Simulation summary

crystal; symmetry; case; theory; remark; result
LiNdTiO4; P4/nmm; -; r2SCAN meta-GGA; -; "stiffness coefficient c11 249 GPa; stiffness coefficient c12 80.9 GPa; stiffness coefficient c13 114 GPa; stiffness coefficient c33 137 GPa; stiffness coefficient c44 78.3 GPa; stiffness coefficient c66 91.0 GPa"
rhombohedral Bi2Se2S; R-3m, No. 166; p-type carriers; HSE06+SOC; -; "thermoelectric power at 600 K and a carrier density of 1e+18 cm⁻³ 27 μV/K; thermoelectric power at 600 K and a carrier density of 1e+19 cm⁻³ 242 μV/K; thermoelectric power at 600 K and a carrier density of 1e+20 cm⁻³ 175 μV/K; thermoelectric power at 600 K and a carrier density of 1e+21 cm⁻³ 83 μV/K"
orthorhombic indium arsenate; Cmcm, No. 63; -; r2SCAN meta-GGA; -; hole effective mass (harmonic mean over directions) 1.690 m0
trigonal NbTeSe(0001); P3m1, No. 156; -; r2SCAN+D4; -; surface energy 0.2 J m-2
SrAg2MnS4; I-42m; -; r2SCAN+SOC; -; spin magnetization μ₀M 0.22 T
orthorhombic YCuHfS4 (yttrium copper hafnium sulfide); Imma, No. 74; -; r2SCAN meta-GGA; -; "bulk modulus divided by modulus of rigidity 2.07; v_l 4.92 km s⁻¹; v_t 2.67 km s⁻¹; average sound velocity 2.97 km s⁻¹; Debye temperature 318 K; κ_L,min 0.74 W/(m·K)"
tetragonal CePd2P2 (cerium palladium phosphide); I4/mmm, No. 139; -; r2SCAN meta-GGA; -; "electric field gradient V_zz at P 6.89 ×10²¹ V/m²; η of the EFG at P 0.00"
F-43m BeS(110) on P3221 SiO2(10-11), fit 2; -; -; r2SCAN+rVV10 with HSE06 band edges; -; "barrier height for holes going from BeS to SiO2 1.45 eV; barrier height for electrons going from SiO2 to BeS -2.33 eV"
Sc4MnPt5; P4/mmm; -; r2SCAN+SOC; -; "anisotropy constant K -1.46 MJ/m³; magneto-crystalline anisotropy energy E_MCA -1.6 meV per magnetic atom; spin magnetization μ₀M 0.32 T"
tetragonal CuIn2AsS2; I-4m2, No. 119; -; DFT (PBEsol); without LO-TO splitting; maximum zone-center phonon frequency (no LO-TO splitting) 303 cm-1
Ti5VRh4; P4/mmm; -; r2SCAN meta-GGA; -; magnetic moment 0.0 Bohr magnetons per atom
hexagonal ZrAuGa intermetallic; P63/mmc, No. 194; -; DFT (PBEsol); -; "D(E) averaged from about 0.2 eV below to about 0.2 eV above E_F 0.722 states/eV per atom; polycrystalline shear modulus in the Voigt-Reuss-Hill approximation 62.80 GPa; Young's modulus E in the Hill approximation 164.0 GPa; C11 272.6 GPa; C12 105.8 GPa; C13 100.2 GPa"
Sr3Ru2O7; I4/mmm; neutral Sr vacancy, site 4e at 0 0 0.18, Sr-rich; r2SCAN meta-GGA; -; "defect formation energy without geometry optimisation 6.41 eV; variation of the total magnetic moment 1.9 Bohr magnetons"
Zn/AlAs(001) interface; -; -; r2SCAN with HSE06 band edges; "this method failed a lab check: a barrier's change between two contacts on one III–V crystal; this method failed a lab check: a barrier's change between two nitrides or other such compounds on Si or Ge"; "Φ_Bn 1.02 eV; Φ_Bp 0.98 eV"
Ca2In3Si2; C2/m; -; r2SCAN meta-GGA; -; "stiffness coefficient c44 42.4 GPa; stiffness coefficient c55 23.8 GPa; stiffness coefficient c66 28.5 GPa; stiffness coefficient c15 3.6 GPa; stiffness coefficient c25 -8.6 GPa; stiffness coefficient c35 14.6 GPa"
tetragonal Ba3Sc2V2As2O5; I4/mmm, No. 139; double counting: following, bands: pbesol, kelvin: 600; PBEsol+DMFT at 600 K; -; smaller of the magnetic-ion shares of the valence and conduction band edge states in DMFT, taken as 0 when no gap exists or a wide band sets it 0.00 %